1T-PdSe2 by DFT (r2SCAN) → decomposition energy ΔE_d (compound minus competing phases) 17 meV/atom, N(E_F) 0.39 per eV per atom
NiSc4Si5 in Pmmn, no. 59 by DFT (PBE) → decomposition energy ΔE_d (compound minus competing phases) 29 meV/atom, cohesion energy 5.18 eV atom⁻¹, N(E_F) 0.55 per eV per atom
BaGe2 in Imma, no. 74 by DFT (r2SCAN) → decomposition energy ΔE_d (compound minus competing phases) 71 meV/atom, N(E_F) 0.40 per eV per atom
LaHCl2 in P63/mmc, no. 194 by hybrid DFT (HSE06) → decomposition energy ΔE_d (compound minus competing phases) -40 meV/atom
Ni3Fe3Se5S3 in Cm by DFT (r2SCAN) → decomposition energy ΔE_d (compound minus competing phases) 16 meV/atom, N(E_F) 0.33 per eV per atom
Sc3B2NS in R3m by DFT (r2SCAN) → decomposition energy ΔE_d (compound minus competing phases) 57 meV/atom, N(E_F) 0.22 per eV per atom
CuCd2I5 in P21/m by r2SCAN+rVV10 → decomposition energy ΔE_d (compound minus competing phases) 12 meV/atom
ReTa3S6 in P6322, no. 182 by DFT (r2SCAN) → decomposition energy ΔE_d (compound minus competing phases) 42 meV/atom, N(E_F) 0.03 per eV per atom
Ir2VMg in Fm-3m, no. 225 by DFT (PBE) → decomposition energy ΔE_d (compound minus competing phases) 69 meV/atom
BaTl2Br4 in Pmmn, no. 59 by r2SCAN+rVV10 → decomposition energy ΔE_d (compound minus competing phases) 53 meV/atom
DyNa2Cl5 in P21/c, no. 14 by r2SCAN+rVV10 → decomposition energy ΔE_d (compound minus competing phases) 28 meV/atom
BiTlCs2F6 in I4/m, no. 87 by r2SCAN+rVV10 → decomposition energy ΔE_d (compound minus competing phases) 25 meV/atom
As2SeS2 in Cmc21 by r2SCAN+rVV10 → decomposition energy ΔE_d (compound minus competing phases) 38 meV/atom